CoRu₃Al₄ (I4/mmm) | r²SCAN | product of resistivity and electron mean free path along the least favourable axis 10.3 ×10⁻¹⁶ Ω m²
C₈H₆N₂O₃S (P2₁2₁2₁) | r2SCAN+rVV10 | average net Bader charge per C atom 0.12 e | average net Bader charge per H atom 0.13 e | average net Bader charge per O atom -0.77 e | average net Bader charge per N atom -0.47 e | average net Bader charge per S atom 1.45 e
LaYCo₂Ge₄ (Amm2) | r²SCAN | average net Bader charge per La atom 1.49 e | average net Bader charge per Y atom 1.72 e | average net Bader charge per Co atom -0.46 e | average net Bader charge per Ge atom -0.57 e
Zr6NiAs2 (P-62m) | r²SCAN | cell volume per atom 20 Å³ per atom
MnNp₂N₃ (Immm), 237Np Mössbauer parameters | r²SCAN | Np isomer shift δ (vs. NpAl₂) 0.00 mm/s
Co3GaC (Pm-3m) | GGA-PBEsol | speed of sound (longitudinal, polycrystalline) 6.930 km s⁻¹ | polycrystalline shear wave velocity 3.686 km s⁻¹ | Debye temperature from elastic constants 568.8 K
PdAu₄Zn (C2/m) | r²SCAN | CIE 1976 lightness 80 | CIELAB a* 3 | CIELAB yellow-blue coordinate b* 7 | CIELAB chroma C* 8
MnBiAsO₅ (P1̄) | r²SCAN | maximum local spin moment 4.533 μ_B
Ti₂Pd₂InGa (P6̄m2) | HSE | calculated band gap 0.0 eV
half-Heusler ZrCoBi (110) with a hexagonal MnBi (101̄0) overlayer | r2SCAN+rVV10 (remark: this method failed a lab check: work of separation) | W_sep 2.01 J m-2
Mn₃SnO₈ (R3̄m) | HSE | calculated minimum direct band gap 3.60 eV | calculated electronic band gap Eg with SOC included 3.58 eV
cubic LiCl (100) with a tetragonal XeIF₇ (112) overlayer, lattice match 2 | r2SCAN+rVV10 | W_sep 0.289 J m-2 | minimum interfacial distance 2.10 angstrom | interfacial dipole -0.180 eV
IrSb₂ (Pnnm) | r²SCAN | bulk modulus K 127 GPa
K₂SrP₄O₁₂ (I4̄) | r²SCAN | formation enthalpy -2.6 eV atom⁻¹
Ti₂Pd₂Ag (P4/mbm), (100) facet, 7.4 Å slab | HISS | workfunction 4.1 eV
RbKPuBr₆ (P3̄1c) | r2SCAN+rVV10 shifted to the HSE06 gap | calculated E_onset − Eg 0.34 eV | threshold energy for direct absorption of 10 per micrometer 3.09 eV | absorption coefficient at 589 nm from direct transitions 0.00 per μm | η_max of an ideal 0.5 μm thick solar cell (direct transitions only) 12.5 %
Sc₃MgIr₂ (P4/mmm) | r²SCAN | magnetization M 0.0 μ_B/atom
LiNbO3-type lithium osmate (R3c) | r²SCAN | shear elastic modulus 101 GPa | Young's modulus (Y) 253 GPa | Poisson's ratio (μ) 0.25 | crystal density 8.33 g/cc | bulk modulus (K) 171 GPa | universal anisotropy 1.1
Sr₂OI₂ (Ibam) | r2SCAN+rVV10 | Sr RMS displacement per axis at 0 K 0.047 angstrom | O RMS displacement per axis at 0 K 0.062 angstrom | I RMS displacement per axis at 0 K 0.048 angstrom
Tl₃PuS₃ (P2₁/m) | r2SCAN+rVV10 | saturation magnetisation μ_0M_s 0.28 T
Pb2P2Se6 (P21/c) | r2SCAN+rVV10 | shear elastic modulus 15.7 GPa | Young's modulus (Y) 41.2 GPa | Poisson's ratio (μ) 0.31 | crystal density 6.06 g/cc | bulk modulus (K) 35.8 GPa | universal anisotropy 0.71 [experiment: density 6.13 g/cm³ (monoclinic, X-ray)]
Li₄FeW₃O₁₂ (P2) | r2SCAN+U | Vzz at the Fe nucleus -15.1 ×10²¹ V/m² | η of the EFG at Fe 0.95
Tl₂NpBr₂Cl₄ (C2/m) | r2SCAN+rVV10 shifted to the HSE06 gap | n (E ∥ b, λ = 589 nm) 1.98 | n at 589 nm along the indicatrix axis 59° from the crystallographic c axis 2.00 | n(589 nm) at 23° from the a axis 2.00
C₆H₄Cl₂ (P2₁/c) | r2SCAN+rVV10 | elastic stiffness C46 1.6 GPa
SbGa₃N₃As (Cm) | GGA-PBEsol | arithmetic mean of the Voigt and Reuss shear moduli 36.47 GPa | Young's modulus (Voigt–Reuss–Hill average) 98.98 GPa | Poisson's ratio (Hill) 0.357 | speed of sound (longitudinal, polycrystalline) 5.148 km s⁻¹ | polycrystalline shear wave velocity 2.429 km s⁻¹ | Debye temperature from elastic constants 329.7 K
Na₂Pt(OH)₆ (sodium hexahydroxyplatinate) (P3̄), p-type conduction | HSE06 with spin–orbit coupling (remark: The holes are so heavy that they may hop rather than move in bands, which the calculation assumes) | Seebeck coefficient at 900 K and a carrier concentration of 1e+18 cm⁻³ 834 μV K⁻¹ | Seebeck coefficient at 900 K and a carrier concentration of 1e+19 cm⁻³ 636 μV K⁻¹ | Seebeck coefficient at 900 K and a carrier concentration of 1e+20 cm⁻³ 438 μV K⁻¹ | Seebeck coefficient at 900 K and a carrier concentration of 1e+21 cm⁻³ 235 μV K⁻¹
C₁₅H₉I₂N (P1̄) | r2SCAN+rVV10 | number of electrons in occupied 5p states per I atom 4.9 | occupied I 5p band center relative to the valence band maximum -1.47 eV
Pu₂P₃N₇ (P2₁2₁2) | r²SCAN | electron effective mass m* 11.00 m_e
SrMg₅Ga₂ (Immm) | r²SCAN | formation enthalpy -0.2 eV atom⁻¹
Sr₂Te₃O₈ (C2/c) | HSE | ε∞ 2.76 | optical index n 1.66 | optical anisotropy Δn 0.183 | reflectivity below the band gap 0.062 | αe 24.9 Å³ per formula unit
La₄GeSbSe₂ (P2/m) | r2SCAN+rVV10 | nearest-neighbour bond length d(La–Ge) 3.07 angstrom | nearest-neighbour bond length d(La–Se) 3.09 angstrom | nearest-neighbour bond length d(La–Sb) 3.16 angstrom
ordered PtIn₀.₅Ga₀.₅ (P2₁/m) | r²SCAN | calculated electronic band gap Eg with SOC included 0.00 eV